Formula	Space group	System	Method	Remark	net magnetization [Bohr magnetons per atom]
Li3MnCr2Se6	C2/m, no. 12	-	r²SCAN	-	0.83
La2MnVS6	P21/c	-	r²SCAN	-	0.60
EuTiCr3As5	Cm, no. 8	-	r²SCAN	the magnetic order is undecided	0.95
K5CuO2(O2)	C2/c, no. 15	-	r2SCAN+U	-	0.00
PbGe2O6	Pbcn, no. 60	-	r²SCAN	-	0.00
FeBe3	P4/mmm, no. 123	+0.8% uniaxial strain parallel to [110]	WC	not the ground state	0.00
RuZn	P-6m2, no. 187	-	r²SCAN	-	0.47
Fr2UCl6	P-3m1, no. 164	-	r2SCAN+U	-	0.22
Fe4Ni5	I4/mmm, no. 139	-	r²SCAN	-	1.73
Ba3Mg2	P-3m1	-	r²SCAN	-	0.11
Sr3MoTe5	P21/m	-	r²SCAN	-	0.00
ordered NaSr0.5Ca0.5F4	Imm2, no. 44	-	r²SCAN	-	0.00